{"compound": "magnesium iron arsenide (MgFe2As2)", "space_group": "P2/c, #13", "method": "DFT (r2SCAN)", "unit cell volume [Å³]": 177.6, "number of formula units Z": 2}
{"compound": "Tm2CdS4 thiospinel", "method": "revPBE+D3", "unit cell volume (Z = 8) [Å³]": 1340}
{"compound": "TaZrS3Te", "space_group": "P3m1", "method": "r2SCAN+D3(BJ)", "unit cell volume (6 atoms) [Å³]": 136.4}
{"compound": "Hg3Sn3Se4Te2", "space_group": "C2/m, #12", "method": "DFT (PBEsol)", "unit cell volume [Å³]": 625.3, "number of formula units Z": 2}
{"compound": "UPtIn intermetallic", "space_group": "P-62m, #189", "method": "DFT-LDA", "unit cell volume (Z = 3) [Å³]": 183.8}
{"compound": "Al4PAs3", "space_group": "Cm, #8", "method": "PBE+D3(BJ)", "unit cell volume [Å³]": 353.7, "number of atoms in the cell": 16}
{"compound": "KAg3HgC6N6", "space_group": "P312", "method": "DFT (r2SCAN)", "remark": "doubtful: it relaxed to a cell whose proportions differ from the given one's by over 8%", "unit cell volume [Å³]": 338.6, "number of formula units Z": 1}
{"compound": "SnGeO4", "space_group": "Cmmm, #65", "method": "PET-OMat-S (machine-learned potential)", "unit cell volume [Å³]": 134.0, "number of formula units Z": 2, "volume per atom [Å³]": 11.17}
{"compound": "Pb3Cu3(PO4)4", "space_group": "C2/c, #15", "method": "r2SCAN+U", "unit cell volume (104 atoms) [Å³]": 1412, "volume per atom [Å³]": 13.58}
{"compound": "KAuS3", "space_group": "C2/c", "method": "r2SCAN+rVV10", "unit cell volume (20 atoms) [Å³]": 513.0}
{"compound": "indium tin selenide (In2SnSe)", "space_group": "I-42d, #122", "method": "DFT (r2SCAN)", "unit cell volume (Z = 4) [Å³]": 530.5}
{"compound": "GdPd2Si2", "space_group": "I4/mmm", "method": "CHGNet 0.3.0 (machine-learned potential)", "unit cell volume (10 atoms) [Å³]": 174.6}
{"compound": "sodium gold oxide (NaAu3O2)", "space_group": "P-3m1, #164", "method": "DFT (PBE)", "unit cell volume (6 atoms) [Å³]": 133.1, "volume per atom [Å³]": 22.18}
{"compound": "La2PdZn3 intermetallic", "space_group": "Fmmm, #69", "method": "DFT (r2SCAN)", "unit cell volume [Å³]": 1087, "number of atoms in the cell": 48}
{"compound": "NiAl2 intermetallic", "space_group": "P-3m1, #164", "method": "DFT (PBE)", "unit cell volume (Z = 1) [Å³]": 41.62}
{"compound": "vanadium hafnium tantalum selenide (VHfTaSe6)", "space_group": "R3, #146", "method": "rev-vdW-DF2", "unit cell volume (hexagonal axes, Z = 3) [Å³]": 604.0}
{"compound": "SrCaTi2O6", "space_group": "Imm2", "method": "DFT (PBEsol)", "unit cell volume [Å³]": 230.0, "number of atoms in the cell": 20}
{"compound": "lanthanum titanium nitride (LaTiN2)", "space_group": "P4/nmm, #129", "method": "DFT (PBEsol)", "unit cell volume [Å³]": 111.9, "number of formula units Z": 2}
{"compound": "LaBe3H9", "space_group": "C2221", "method": "DFT (r2SCAN)", "unit cell volume (Z = 4) [Å³]": 552.2, "volume per atom [Å³]": 10.62}
{"compound": "Sr2FeSbO6", "space_group": "Fm-3m, #225", "method": "r2SCAN+U", "unit cell volume (Z = 4) [Å³]": 500.4, "volume per atom [Å³]": 12.51}
{"compound": "MgIrIn2 intermetallic", "space_group": "Cmcm, #63", "method": "DFT (r2SCAN)", "unit cell volume [Å³]": 324.2, "number of formula units Z": 4}
{"compound": "zirconium(IV) silicate", "space_group": "F-43m, #216", "method": "SCAN", "unit cell volume [Å³]": 556.8, "number of atoms in the cell": 24}
{"compound": "zincblende cadmium monoxide", "method": "PBE+D3(BJ)", "unit cell volume (8 atoms) [Å³]": 133.9, "volume per atom [Å³]": 16.74}
{"compound": "thallium mercury bromide (Tl2HgBr2)", "space_group": "P21/m, #11", "method": "r2SCAN+rVV10", "unit cell volume [Å³]": 333.5, "number of formula units Z": 2}